DFT results

r²SCAN run on Cu₆S₈WZr (F-43m) finished: second-order elastic constant C11 = 98.7 GPa, second-order elastic constant C12 = 14.7 GPa, second-order elastic constant C44 = 19.9 GPa